formula  symmetry  system  theory  remark  computed E<sub>g</sub> [eV]  experimental value
A15 V<sub>3</sub>Sb  -  -  GGA-PBEsol  -  0.00  band gap 0 eV (A15, a metal, no gap)
Sc<sub>2</sub>MnGa<sub>8</sub>  No. 123  -  r²SCAN  -  0.00  -
K2BaF4  I41/amd  -  HSE  -  8.06  -
Li<sub>4</sub>NpTa<sub>3</sub>N<sub>8</sub>  No. 166  -  HSE  -  0.95  -
CdTl<sub>4</sub>Sb<sub>4</sub>S  No. 160  -  LAK  -  0.00  -
niobium pentoxide  No. 15  -  HSE  -  3.61  Nb2O5 (U3O8 type): band gap 3.3 eV
Li<sub>2</sub>PuGeSe<sub>4</sub>  No. 10  -  HSE  HSE06 closes the semilocal gap, though in our runs on magnetic salts it nearly always widened so narrow a gap, so its electrons may have settled in another state  0.00  -
TlSrO<sub>2</sub>Cl  No. 11  -  HSE  -  3.39  -
Nb<sub>3</sub>Pt  No. 223  on the lattice of Hf3Pt  HSE  -  0.00  unstrained Nb3Pt (A15, Pm-3n): band gap 0 eV (a metal, no gap)
CsNbB<sub>2</sub>O<sub>6</sub>  No. 31  on the r2SCAN structure  QSGW with the vertex  -  6.65  -
TaPO<sub>5</sub>  No. 129  at 20 GPa  HSE  -  5.42  -
Sc<sub>4</sub>SbTe<sub>3</sub>  No. 69  -  MS-B86bl  -  0.00  -
Ag<sub>2</sub>ZnGeTe<sub>4</sub>  No. 82  -  HSE  -  0.86  -
TaV<sub>2</sub>Mn  No. 71  -  GGA-PBEsol  -  0.00  -
Cs<sub>8</sub>Cd<sub>7</sub>In<sub>8</sub>CrF<sub>48</sub>  No. 1  -  HSE  -  1.59  -
Ra<sub>2</sub>InO<sub>3</sub>Cl  No. 129  -  HSE  -  2.96  -